Q: What does DFT-r2SCAN give for Sc₅Sb₄S [I4/mmm]?
A: The volume of the unit cell is 479.8 Å³ and the number of formula units Z is 2.